Computed values

We ran r2SCAN meta-GGA on Sc2Cu2Zn15 (R-3m) and found that its mean Bader basin volume (Sc) is 12.8 Å³, its mean Bader basin volume (Cu) is 14.6 Å³ and its mean Bader basin volume (Zn) is 14.9 Å³. We ran r2SCAN+U on Rb3WF8 (Cmc21) and found that its electrons per atom (filled shells, Rb 4p) is 6.0, its band centre from the valence band top (filled shells, Rb 4p) is -9.19 eV, its electrons per atom (filled shells, W 5d) is 2.9, its band centre from the valence band top (filled shells, W 5d) is -5.65 eV, its electrons per atom (filled shells, F 2p) is 5.6 and its band centre from the valence band top (filled shells, F 2p) is -4.41 eV. We ran HSE06 hybrid DFT on Ba2InSe4 (P21/m) and found that its calculated band gap is 0.0 eV. We ran HSE06 hybrid DFT on Zr2PtGe2 (C2/m) and found that its calculated band gap is 0.0 eV. When layered double perovskite Cs4CdSb2Cl12 is calculated with r2SCAN+rVV10, the mean on site force constant (Cs) is 19 N/m, the mean on site force constant (Cd) is 102 N/m, the mean on site force constant (Sb) is 159 N/m and the mean on site force constant (Cl) is 49 N/m. We ran GGA-PBE on V3FeCP2 (P-62m) and found that its volume is 11 Å³/atom. We ran GGA-PBEsol on Cd2Zn4S2TeSe3 (Cm) and found that its mean electron mass is 0.09 m_e. We ran r2SCAN meta-GGA on Ti6RhAs2 (P-62m) and found that its states at the Fermi level per eV per atom of its element (Ti 3d) is 1.01, its states at the Fermi level per eV per atom of its element (Rh 4d) is 0.25, its states at the Fermi level per eV per atom of its element (As 4s) is 0.006 and its states at the Fermi level per eV per atom of its element (As 4p) is 0.052. When TlV5Se8 (Cm) is calculated with r2SCAN meta-GGA, the bulk over shear modulus is 1.78, the longitudinal sound speed is 4.02 km/s, the transverse sound speed is 2.28 km/s, the mean sound speed is 2.53 km/s, the Debye temperature is 272 K and the minimum lattice thermal conductivity is 0.62 W/(m K). When TiRuGa (Imma) is calculated with GGA-PBEsol, the density of states within about 0.2 eV of the Fermi level is 1.102 states/eV per atom, the shear modulus (Hill average) is 70.90 GPa, the Young's modulus (Hill average) is 188.2 GPa, the Drude plasma energy (mean over directions) is 3.465 eV, the resistivity times mean free path, ρλ (mean over directions) is 10.53 10⁻¹⁶ Ω m² and the Poisson's ratio (Hill average) is 0.327. When Nb5V2 (I4/mmm) (ε_biax = -3.6% in the (001) plane) is calculated with GGA-PBEsol, the volume is 16 Å³/atom. When Hf2Co2Pt2ZnAl (P-4m2) is calculated with r2SCAN meta-GGA, the electrons per atom (filled shells, Hf 5d) is 3.3, the band centre from the Fermi level (filled shells, Hf 5d) is -3.23 eV, the electrons per atom (filled shells, Co 3d) is 7.8, the band centre from the Fermi level (filled shells, Co 3d) is -2.40 eV, the electrons per atom (filled shells, Pt 5d) is 8.9 and the band centre from the Fermi level (filled shells, Pt 5d) is -4.48 eV.